DFT-r2SCAN run on Zn2Ag2SiO5 in P2_1 finished: volume of the conventional unit cell (20 atoms) = 253.8 Å³
DFT-r2SCAN run on Ir2Lu3 in R-3 finished: unit cell volume (hexagonal axes) = 979.6 Å³, number of formula units Z = 9, volume per atom = 21.77 Å³
DFT-r2SCAN run on Pt2Ru4NbTa in I4/mmm finished: conventional cell volume = 236.1 Å³, number of atoms in the cell = 16
DFT-r2SCAN run on Ruddlesden–Popper Sn2Ba3O7 finished: unit-cell volume (24 atoms) = 371.2 Å³
DFT-r2SCAN run on Nb2SiN in P4/mmm finished: cell volume (4 atoms) = 55.55 Å³
DFT-r2SCAN run on BaLaPd2Sb2 in P-3m1 finished: cell volume = 167.5 Å³, number of atoms in the cell = 6, volume per atom = 27.92 Å³
PET-OMAD-S (machine-learned potential) run on HfNb4N5 in I4/m finished: unit cell volume = 215.2 Å³, number of atoms in the cell = 20, volume per atom = 10.76 Å³
r²SCAN+rVV10 run on NbSeCl in P2_1/m finished: volume of the conventional unit cell (Z = 2) = 134.3 Å³
DFT-PBEsol run on Ru2ThGe2 in I4/mmm finished: cell volume V = 178.5 Å³, number of formula units Z = 2
rev-vdW-DF2 run on LaYO3 in P3m1 finished: cell volume V (5 atoms) = 75.52 Å³
MACE-MPA-0 (machine-learned potential) run on MoIr3 in Pm-3m finished: cell volume = 58.27 Å³, number of formula units Z = 1
GFN1-xTB (tight binding) run on Ge3Si5 in Amm2 finished: cell volume = 365.1 Å³, number of formula units Z = 2
DFT-PBEsol run on CuBaO2 in P4/nmm (remark: doubtful) finished: volume of the unit cell = 114.8 Å³, number of formula units Z = 2
revTPSS run on GaCr3B4 in Pmmm finished: unit cell volume (Z = 1) = 68.42 Å³
DFT-PBEsol run on cubic Laves phase Mg2La finished: volume of the conventional unit cell (24 atoms) = 654.0 Å³
DFT-r2SCAN run on Cu2TaCs5P4 in P2_1/c finished: volume of the unit cell (48 atoms) = 1631 Å³
DFT (LDA) run on ZrHfSiP in P-6m2 finished: conventional cell volume (Z = 2) = 144.6 Å³
rev-vdW-DF2 run on Sn4S4Se3Te in P3m1 finished: unit cell volume = 303.4 Å³, number of formula units Z = 1, volume per atom = 25.28 Å³
DFT-PBEsol run on Sc4HfAg in P4/mmm finished: volume of the conventional unit cell = 130.9 Å³, number of formula units Z = 1
DFT-r2SCAN run on Nb5Hf3C2N6 in Amm2 finished: cell volume = 359.7 Å³, number of atoms in the cell = 32, volume per atom = 11.24 Å³
DFT-r2SCAN run on Ag2CsF7 in C2/c finished: volume of the conventional unit cell (Z = 4) = 709.2 Å³
DFT-r2SCAN run on Ac2HgCdIn2Ga4 in P-4m2 finished: unit cell volume (10 atoms) = 241.8 Å³, volume per atom = 24.18 Å³
SevenNet-l3i5 (machine-learned potential) run on AlGaIn2S6 in R3 finished: conventional cell volume (hexagonal axes) = 615.6 Å³, number of formula units Z = 3, volume per atom = 20.52 Å³
DFT-r2SCAN run on Ba8PdPt2In in P2/m finished: unit cell volume = 572.8 Å³, number of formula units Z = 1